{"compound": "Sr3SiO (0 0 1)", "space_group": "Pnma", "system": "top layer 2 Sr, then Sr", "method": "r2SCAN+rVV10", "empty surface state depth below EC [eV]": 0.30, "mean tensile surface stress (τ11 + τ22)/2 [N/m]": 0.8}